Task: estimate the rigid-ion Morse (force field) result for TiSn2Si3O12 (space group P2, No. 3).
Answer: volume of the unit cell (18 atoms) 293.0 Å³ and volume per atom 16.28 Å³

Task: estimate the r2SCAN+rVV10 result for NbNiAs (space group Pnma, No. 62).
Answer: cell volume (12 atoms) 168.1 Å³

Q: What does MACE-MPA-0 (machine-learned potential) give for CaSnZr2O6 (space group Pmm2, No. 25) (remark: doubtful: it relaxed to a cell whose proportions differ from the given one's by over 8%)?
A: The unit-cell volume (10 atoms) is 150.1 Å³.

Q: What does r2SCAN give for GaHf3N5 (space group C2/m, No. 12)?
A: The conventional cell volume is 445.3 Å³, the number of atoms in the cell is 36 and the volume per atom is 12.37 Å³.

Task: estimate the r2SCAN result for Ti6PdSe2 (space group P-62m, No. 189).
Answer: volume of the conventional unit cell 146.0 Å³ and number of formula units Z 1

Q: What does PET-OMat-S (machine-learned potential) give for Mn3In (space group P-6m2, No. 187)?
A: The unit cell volume (Z = 1) is 59.52 Å³.

Task: estimate the r2SCAN result for PbHg3ZnS5 (space group R3m, No. 160).
Answer: conventional cell volume (hexagonal axes) 785.9 Å³ and number of atoms in the cell 30

Task: estimate the PBEsol result for Ti2NbVO8 (space group Pmmm, No. 47).
Answer: conventional cell volume (12 atoms) 127.3 Å³ and volume per atom 10.61 Å³

Q: What does MACE-MPA-0 (machine-learned potential) give for Al3P2As (space group Cm, No. 8)?
A: The unit cell volume (24 atoms) is 515.6 Å³.

Task: estimate the PBEsol result for Ce (elemental cerium) (space group Cmcm, No. 63).
Answer: unit cell volume 95.99 Å³ and number of atoms in the cell 4

Q: What does SevenNet-0 (machine-learned potential) give for PdPt3Ge2 (space group Pmc21) (remark: doubtful: it relaxed to a cell whose proportions differ from the given one's by over 8%)?
A: The unit cell volume (12 atoms) is 190.6 Å³.

Task: estimate the r2SCAN result for Sr3UO6 (tristrontium uranate) (space group P2_1/c, No. 14).
Answer: unit cell volume (20 atoms) 323.2 Å³